DFT results

crystal  symmetry  system  functional  remark  result  measured
TiPd₂  I4/mmm  -  SOGGA11  -  lowest optical phonon at the zone centre (negative if imaginary) 121.6 cm⁻¹  -
HfRu₂P₂  I4/mmm  -  PET-MAD-S 1.6 (machine-learned potential)  -  lowest optical phonon at the zone centre (negative if imaginary) 80.09 cm⁻¹  -
InSn  P4/mmm  -  MACE-MPA-0 (machine-learned potential)  doubtful: it relaxed to a cell whose proportions differ from the given one's by over 8%  lowest optical phonon at the zone centre (negative if imaginary) 29.31 cm⁻¹  -
Si3Ge2Sn  I-4m2  -  GFN1-xTB (tight binding)  -  lowest optical phonon at the zone centre (negative if imaginary) 50.86 cm⁻¹  -
NbTi₂SiC₄  P3m1  -  PBEsol  -  lowest optical phonon at the zone centre (negative if imaginary) 88.13 cm⁻¹  -
Mo₈Al₃B  P422  -  HSE06  -  lowest optical phonon at the zone centre (negative if imaginary) 96.30 cm⁻¹  -
Nb₂Ru  P3̄m1  -  PET-OMAD-S (machine-learned potential)  -  lowest optical phonon at the zone centre (negative if imaginary) 155.2 cm⁻¹  -
Li₂PtO₃  C2/m  at 5 GPa  PBEsol  -  lowest optical phonon at the zone centre (negative if imaginary) 155.3 cm⁻¹; mean electronic relative permittivity 5.485; long-wavelength refractive index (mean over directions) 2.342  -
MgIr2Ga  P4/mmm  -  PBEsol  -  lowest optical phonon at the zone centre (negative if imaginary) 84.77 cm⁻¹  -
HgPbZnCdS₄  Cm  -  PET-OMAD-S (machine-learned potential)  -  lowest optical phonon at the zone centre (negative if imaginary) 16.55 cm⁻¹  -
Tl₂SnPbSe₃  Cm  on the lattice of Tl2SnPbS3  PBEsol  -  lowest optical phonon at the zone centre (negative if imaginary) 38.08 cm⁻¹  -
Al₄CN₂Se  I4̄2m  -  PBEsol  -  lowest optical phonon at the zone centre (negative if imaginary) 188.1 cm⁻¹  -
BaAg₂GeSSe₃  P1  -  PBEsol  -  lowest optical phonon at the zone centre (negative if imaginary) 30.14 cm⁻¹  -
BeCdSSe  P3m1  -  PBEsol  -  lowest optical phonon at the zone centre (negative if imaginary) 72.54 cm⁻¹  -
HfZrMoRh  P4mm  at 3 GPa  HSE06  -  lowest optical phonon at the zone centre (negative if imaginary) 88.58 cm⁻¹  -
AgZnPO₄  I4̄  +1.6% biaxial strain in the (001) plane, other dimensions held  r2SCAN  -  lowest optical phonon at the zone centre (negative if imaginary) 69.17 cm⁻¹; mean electronic relative permittivity 2.878; long-wavelength refractive index (mean over directions) 1.696; birefringence (extraordinary less ordinary index) -0.015  -
ZnGeTeO₆  P312  -  PBEsol  -  lowest optical phonon at the zone centre (negative if imaginary) 128.8 cm⁻¹; mean electronic relative permittivity 4.380; long-wavelength refractive index (mean over directions) 2.093; birefringence (extraordinary less ordinary index) -0.166  -
CaZn₂AlSi  I4̄m2  -  LDA  -  lowest optical phonon at the zone centre (negative if imaginary) 103.7 cm⁻¹  -
SrRuZnH₆  R3m  -  HSE06  -  lowest optical phonon at the zone centre (negative if imaginary) 63.16 cm⁻¹  -
In₅Al₂As₄P₃  R3m  +2.25% shear strain between [1-100] and [0001]  r2SCAN  -  lowest optical phonon at the zone centre (negative if imaginary) 28.97 cm⁻¹  -
C38-type MnAlGe  -  -1% biaxial strain in the (110) plane  MACE-MPA-0 (machine-learned potential)  -  lowest optical phonon at the zone centre (negative if imaginary) 124.6 cm⁻¹  -
scheelite-type SrMoO4  I41/a  -  r2SCAN  -  lowest optical phonon at the zone centre (negative if imaginary) 96.39 cm⁻¹; mean electronic relative permittivity 3.458; long-wavelength refractive index (mean over directions) 1.860; birefringence (extraordinary less ordinary index) 0.002  refractive index = 1.91 (at 589 nm)
Rb2PbCd2Se4  C2/m  +3% uniaxial strain along [010]  r2SCAN  -  lowest optical phonon at the zone centre (negative if imaginary) 24.94 cm⁻¹; mean electronic relative permittivity 5.657; long-wavelength refractive index (mean over directions) 2.379  -
beta-HgS  F4̄3m  +3% biaxial strain in the (001) plane, other dimensions held  Stillinger-Weber (force field)  -  lowest optical phonon at the zone centre (negative if imaginary) 328.4 cm⁻¹  -